Within DFT-r2SCAN, Pt8In in I4/mmm is found to have a lattice parameter a of 8.428 Å, a c lattice constant of 3.970 Å, a mass density of 19.73 g/cm3, a mean nearest-neighbour distance of 2.804 Å and a shortest nearest-neighbor distance of 2.802 Å.
Within DFT-r2SCAN, PtNb$_{4}$ in Fmmm is found to have a lattice parameter a of 3.493 Å, a cell parameter along the b axis of 4.359 Å and a c lattice constant of 22.83 Å.